Simulation summary

According to r2SCAN+rVV10, monoclinic C$_{4}$H$_{4}$BrCuO$_{4}$PS (space group P2$_{1}$/c, monoclinic) has an in-plane electron mass of 38 m_0, an electron effective mass m$_{n}$* (density of states) of 17 m_0, an effective DOS N$_{c}$ (T = 300 K) of 1.7e+21 per cm³, an energy separation to the next conduction band of the same spin of 0.00 eV, an effective mass of holes of 4.7 m_0 and an effective hole mass in the layer plane of 3.1 m_0.

At the r2SCAN+rVV10, against HSE06's band edges level, copper-site niobium (Nb$_\text{Cu}$) in tetragonal Cu$_{2}$InAlTe$_{4}$ (space group I$\bar{4}$, tetragonal) shows a position of the defect's donor level below E$_{CBM}$ of 0.51 eV, an acceptor ionization energy of 1.03 eV, a trap depth of the deepest defect level, relative to the nearest band edge of 0.60 eV, a defect emission peak energy of 0.00 eV and a classical barrier for nonradiative carrier capture of 0.01 eV.

At the r2SCAN+rVV10 level, tetragonal CuAlSiTe$_{4}$ (space group I$\bar{4}$, tetragonal) shows an E$_{form}$ of -0.26 eV per atom.

At the r2SCAN level, AcCu2GeSi (space group I4mm) shows a reflectance trough wavelength of 390 nm and a reflectivity at the bottom of the spectral dip of 45 %.

At the PBEsol level, trigonal Cs$_{2}$CeBr$_{6}$ (space group P$\bar{3}$m1, trigonal) shows an E$_{form}$ of -1.89 eV per atom.

According to r2SCAN, monoclinic MgPdZn$_{6}$ (space group C2/m, monoclinic) has a free-carrier plasma frequency of 6.65 eV, an rms Fermi velocity ⟨v_F²⟩^(1/2) of 10.4 ×10⁵ m/s, a resistivity–mean free path product (ρλ) of 12.4 ×10⁻¹⁶ Ω m², a lowest free-carrier plasma energy of 5.52 eV, a highest plasma frequency ω$_{p}$ in any direction of 7.55 eV and a resistivity–mean free path product along the best axis of 10.3 ×10⁻¹⁶ Ω m².

At the r2SCAN level, monoclinic Cs$_{4}$Cu$_{4}$Te$_{3}$Se (space group Cm, monoclinic) (-4.5% strain along the [100] axis, no transverse cell relaxation) shows a lowest ω$_{opt}$(Γ) (< 0 if imaginary) of 14.75 cm-1, an average electronic part of the relative permittivity of 4.372 and a directionally averaged long-wavelength refractive index of 2.091.

According to G0W0@r2SCAN, HfCuSi2 (space group P4/nmm) (start: r²SCAN) has a G0W0 quasiparticle lifetime of electrons 2 eV above the Fermi level of 14.4 fs, a mean free path for inelastic scattering of 2 eV electrons at the G0W0 level of 7.8 nm, a hot-hole lifetime at 2 eV (G0W0) of 8.2 fs, a hole λ$_{inel}$ (2 eV, G₀W₀) of 4.1 nm and a mean free path for inelastic scattering of 5 eV electrons at the G0W0 level of 1.5 nm.

According to r2SCAN+U, tetragonal Sr$_{2}$MnF$_{6}$ (space group P4$_{2}$/mnm, tetragonal) has a mean atoms-in-molecules (AIM) charge on Sr of 1.72 e, a mean atoms-in-molecules (AIM) charge on Mn of 1.66 e and a mean atoms-in-molecules (AIM) charge on F of -0.85 e.

According to r2SCAN, tetragonal SrPdPtSi$_{2}$ (space group I$\bar{4}$m2, tetragonal) has a width of the hyperbolic region of 0.00 eV and an average interband ε₂ between 800 and 2500 nm of 30.

According to r2SCAN, rhombohedral Mg$_{4}$Pd$_{2}$Pt (space group R$\bar{3}$m, rhombohedral) has an interband ε$_{2}$ at 3 eV of 6.8 and an interband ε$_{2}$ at 5 eV of 3.4.

According to r2SCAN, orthorhombic Zr$_{2}$Cu$_{3}$Zn$_{4}$ (space group Fmmm, orthorhombic) has a mean atoms-in-molecules (AIM) charge on Zr of 1.41 e, a mean atoms-in-molecules (AIM) charge on Cu of -0.53 e and a mean atoms-in-molecules (AIM) charge on Zn of -0.31 e.

At the r2SCAN level, the (110) surface of Pt5Al3 (space group Cmmm) shows a work function Φ of 4.77 eV.

According to r2SCAN, hexagonal CaCoOS (space group P6$_{3}$mc, hexagonal) has a 298 K rms displacement ⟨u_c²⟩^(1/2) of calcium atoms of 0.115 angstrom, a root mean square atomic displacement (Ca, ⊥ c, 298 K) of 0.086 angstrom, a 298 K rms displacement ⟨u_c²⟩^(1/2) of cobalt atoms of 0.091 angstrom, a root mean square atomic displacement (Co, ⊥ c, 298 K) of 0.091 angstrom, a 298 K rms displacement ⟨u_c²⟩^(1/2) of oxygen atoms of 0.093 angstrom and a root mean square atomic displacement (O, ⊥ c, 298 K) of 0.095 angstrom.

At the HSE06 level, oxygen-site nitrogen (N$_\text{O}$) (4-fold site) in orthorhombic calcium titanate (CaTiO$_{3}$) (space group Imma, orthorhombic) (substitution level 1/24) shows a computed gap between the highest occupied and lowest unoccupied levels of 1.975 eV, a net spin magnetisation per cell of 1 μB and a maximum local spin moment of 0.663 μB.

According to r2SCAN, trigonal Ni$_{7}$PtSn$_{8}$ (space group P$\bar{3}$m1, trigonal) has a theoretical density of 9.250 g/cm3, a nearest-neighbor distance averaged over all atoms of 2.570 angstrom, a cell length a of 7.944 angstrom, a lattice constant c of 5.110 angstrom, an avg. distance from Pt to its 8 NNs of 2.666 angstrom and an avg. distance from Ni to its 8 NNs of 2.600 angstrom.